crystal  method  remark  electron barrier [eV]  hole barrier [eV]
Y3Si5 on Ga2AsP(001)  r2SCAN with HSE06 band edges  this method failed a lab check: a barrier's change between two contacts on one III–V crystal; this method failed a lab check: a barrier's change between two nitrides or other such compounds on Si or Ge  0.70  1.11